Computed values

GGA-PBEsol run on Mg2PtAg3 (space group P2/m, monoclinic) finished: unit cell volume = 100.2 Å³, number of formula units Z = 1
r2SCAN+rVV10 run on BaNiN (space group P42/mmc, tetragonal) finished: unit cell volume (Z = 2) = 109.9 Å³
GGA-PBEsol run on AlSbO2 (space group C2/m, monoclinic) finished: unit cell volume = 102.4 Å³, number of atoms in the cell = 8
r²SCAN run on Cr4SnGeN2 (space group P-6m2) finished: unit cell volume = 101.3 Å³, number of formula units Z = 1
r²SCAN run on KFe2As2 (space group I4/mmm, tetragonal) finished: unit cell volume = 216.3 Å³, number of formula units Z = 2
GGA-PBEsol run on CaPt2GaGe (space group I4mm, tetragonal) finished: unit cell volume (Z = 2) = 181.4 Å³
GGA-PBEsol run on LuP2O4Cl (space group P4/mmm, tetragonal) finished: unit cell volume (8 atoms) = 98.51 Å³
r²SCAN run on Sc4P3Bi (space group Pm-3m, cubic) finished: unit cell volume (Z = 1) = 168.1 Å³
r²SCAN run on Pb3ZrO8 (space group R-3, rhombohedral) finished: unit cell volume (hexagonal axes) = 452.2 Å³, number of atoms in the cell = 36
HSE run on SrMgZn2 (space group R-3m, rhombohedral) finished: unit cell volume (hexagonal axes, Z = 3) = 315.3 Å³, volume per atom = 26.28 Å³
SevenNet-0 (machine-learned potential) run on TaRu4Al3 (space group Pmmm, orthorhombic) finished: unit cell volume = 113.7 Å³, number of formula units Z = 1
r²SCAN run on Pa6NpN12 (space group R-3, rhombohedral) finished: unit cell volume (hexagonal axes) = 824.8 Å³, number of atoms in the cell = 57, volume per atom = 14.47 Å³
BEEF-vdW run on Heusler Co2TiSn (space group Fm-3m, cubic) finished: unit cell volume = 228.2 Å³, number of formula units Z = 4, volume per atom = 14.26 Å³
GGA-PBEsol run on Na2AgAlSb2 (space group P-4m2, tetragonal) finished: unit cell volume = 146.9 Å³, number of atoms in the cell = 6
PET-OMAD-S (machine-learned potential) run on YZnPO (space group R-3m) finished: unit cell volume (hexagonal axes, Z = 6) = 384.0 Å³, volume per atom = 16.00 Å³
r²SCAN run on SrCd2Ga2 (space group I4/mmm, tetragonal) finished: unit cell volume (10 atoms) = 233.8 Å³
rev-vdW-DF2 run on P8TeSe11 (space group P1, triclinic) finished: unit cell volume = 498.4 Å³, number of formula units Z = 1, volume per atom = 24.92 Å³
GGA-PBEsol run on fluorite-type MgF2 finished: unit cell volume = 119.4 Å³, number of atoms in the cell = 12
PET-OMAD-S (machine-learned potential) run on AgCuZrS3 (space group Cmcm, orthorhombic) finished: unit cell volume (Z = 4) = 422.3 Å³
r²SCAN run on SrYMg4Pt2 (space group Pm, monoclinic) finished: unit cell volume = 184.3 Å³, number of atoms in the cell = 8
r2SCAN+rVV10 run on Ag3In4Bi (space group Pm) finished: unit cell volume (8 atoms) = 187.1 Å³
LDA run on CsAgO (space group I4/mmm, tetragonal) finished: unit cell volume = 604.3 Å³, number of formula units Z = 8
LDA run on chalcopyrite MgSiAs2 (space group I-42d, tetragonal) finished: unit cell volume (Z = 4) = 364.5 Å³, volume per atom = 22.78 Å³
PBE+U run on SrMnSi3O9 (space group P-6c2, hexagonal) finished: unit cell volume (Z = 2) = 361.5 Å³, volume per atom = 12.91 Å³
r2SCAN+rVV10 run on 1T-HfS2 (space group P-3m1, trigonal) finished: unit cell volume (3 atoms) = 66.82 Å³
GGA-PBEsol run on In4NAs3 (space group P3m1, trigonal) finished: unit cell volume (Z = 1) = 198.0 Å³
LDA run on NiIrCl6 (space group C2, monoclinic) finished: unit cell volume (Z = 2) = 303.8 Å³
PET-OMat-S (machine-learned potential) run on Sb2RuFeO6 (space group R3) finished: unit cell volume (hexagonal axes) = 399.2 Å³, number of atoms in the cell = 30
PBE+D3 run on LaPdBi (space group F-43m, cubic) finished: unit cell volume (Z = 4) = 323.2 Å³
r²SCAN run on palladosilicide (Pd2Si) finished: unit cell volume (9 atoms) = 127.0 Å³
PBEsol+U run on GeSiO4 (space group P21/c, monoclinic) finished: unit cell volume = 104.8 Å³, number of atoms in the cell = 12
GGA-PBE run on Hg2SeTe (space group R3m, rhombohedral) finished: unit cell volume (hexagonal axes) = 405.0 Å³, number of formula units Z = 3, volume per atom = 33.75 Å³